crystal & symmetry & system & theory & remark & result \\
\hline
CuAgNiCo & Pmm2 & uniaxially strained by +1% along [001] & DFT (PBEsol) & doubtful: differences from other cells or methods may come from unequal k-meshes, smearings or other settings & magnetocrystalline anisotropy energy (MAE, easy axis positive) 0.061 meV/atom; magnetocrystalline anisotropy energy per unit volume (positive values favor an easy axis) 0.790 MJ/m³ \\
Sb$_3$AsS$_6$ & Pmc2$_1$ & - & r2SCAN + SOC & The undoped crystal's own electrons and holes change the coefficient by 10 μV/K or more up to 10¹⁸ per cm³ at 900 K, and the second set's often at heavier doping and lower temperature too. Those values hang on the gap, and on giving electrons and holes the same relaxation time. r2SCAN usually makes a gap too narrow. HSE06 gives these bands a gap of 1.42 eV & intrinsic electrical conductivity divided by the relaxation time at 600 K 0.00039 ×10¹⁸ per Ω m s; intrinsic electrical conductivity divided by the relaxation time at 900 K 0.018 ×10¹⁸ per Ω m s \\
Cs$_3$FBr$_2$ & P-3m1 & - & DD-r2SCANH & - & calculated band gap E$_g$ 7.43 eV \\
BaGd2Cl8 & C2/m & - & r2SCAN+rVV10 & - & magnetic moment per atom 1.27 μ_B/atom \\
Na$_2$Mg(SO$_3$)$_2$·2H$_2$O & P-1 & - & r2SCAN+rVV10 & - & single-crystal elastic constant C44 17.9 GPa; single-crystal elastic constant C55 8.4 GPa; single-crystal elastic constant C66 34.0 GPa; single-crystal elastic constant C14 -4.3 GPa; single-crystal elastic constant C15 2.5 GPa; single-crystal elastic constant C16 -5.2 GPa \\
NiNa$_2$RbO$_2$ & I4/mmm & - & r2SCAN meta-GGA & - & average net Bader charge per Rb atom 0.72 e; average net Bader charge per Na atom 0.85 e; average net Bader charge per Ni atom 0.30 e; average net Bader charge per O atom -1.36 e \\
InAgCu$_4$ & F-43m & - & r2SCAN meta-GGA & - & ΔE$_f$ 0.01 eV per atom \\
Ag$_4$YLa & Cmmm & - & r2SCAN meta-GGA & - & V$_{zz}$ at the La nucleus 1.27 ×10²¹ V/m²; La quadrupolar asymmetry parameter η$_Q$ 0.72; absolute value of the nuclear quadrupole coupling constant of lanthanum 6.35 MHz; maximum lanthanum nuclear quadrupole resonance (NQR) frequency 1.29 MHz; V$_{zz}$ at the Y nucleus -1.36 ×10²¹ V/m²; Y quadrupolar asymmetry parameter η$_Q$ 0.30 \\
RuAgRbBr$_6$ & C2 & 99Ru Mössbauer spectrum & r2SCAN+rVV10 & - & isomer shift (IS) at the Ru site relative to Ru metal -0.50 mm/s; quadrupolar coupling constant at the Ru nucleus -1.23 mm/s; V$_{zz}$ at the Ru nucleus -15.9 ×10²¹ V/m²; Ru quadrupolar asymmetry parameter η$_Q$ 0.96 \\
vertical lead iodide/Mo$_{0.25}$W$_{0.75}$S$_2$ heterostructure of monolayers & - & - & r2SCAN+rVV10 & - & interlayer binding energy 11.83 meV/Å²; interface spacing 3.592 angstrom; interface dipole energy -0.062 eV \\
TiHf$_2$S$_6$ & C2/m & native Hf interstitial & HSE06 hybrid DFT & further charges may be stable & (0/+) defect level above the top of the valence band 1.31 eV; (0/+) defect level below the bottom of the conduction band 0.00 eV \\
WAlSr$_2$O$_6$ & I4/mmm & - & r2SCAN+U & - & number of electrons in occupied 3p states per Al atom 0.7; band center ε_3p − E$_{VBM}$ of occupied Al states -6.32 eV; number of electrons in occupied 5d states per W atom 3.3; band center ε_5d − E$_{VBM}$ of occupied W states -5.63 eV; number of electrons in occupied 2p states per O atom 5.1; band center ε_2p − E$_{VBM}$ of occupied O states -4.52 eV \\
TlGdCu$_{2}$F$_{8}$ & I422 & - & r2SCAN+U & - & calculated band gap E$_g$ 2.35 eV \\
monolayer phosphorene on Ru(0001) & - & - & r2SCAN+rVV10 & the sheet didn't stay whole & unrelaxed work of separation W$_{sep}$ 3.66 J m⁻²; interfacial separation d$_{int}$ 1.98 angstrom; WF of the contact 5.15 eV; change in E$_{vac}$ after adding the 2D layer -0.664 eV \\
Ga$_2$Rh$_4$NiMn & P4/mmm & - & r2SCAN meta-GGA & - & average net Bader charge per Mn atom 0.87 e; average net Bader charge per Ni atom 0.31 e; average net Bader charge per Rh atom -0.58 e; average net Bader charge per Ga atom 0.58 e \\
In$_2$HgCu$_2$Se$_4$S & Cm & - & r2SCAN meta-GGA & - & volume per atom 24.8 Å3/atom \\